Compound & Space group & Theory & Result \\
\hline
CaCr$_2$O$_4$ & P2$_1$/m, No. 11 & r2SCAN+U & cell volume V (Z = 2) 163.8 Å³ \\
Mg$_2$Cu & P$\bar{3}$m1, No. 164 & EAM (force field) & unit cell volume 115.5 Å³; number of atoms in the cell 6 \\
Cr$_3$B$_4$ & Immm, No. 71 & HSE & unit cell volume 107.9 Å³; number of atoms in the cell 14 \\
AlB & R$\bar{3}$m, No. 166 & PET-OMAD-S (machine-learned potential) & cell volume V (hexagonal axes) 127.7 Å³; number of formula units Z 6; volume per atom 10.64 Å³ \\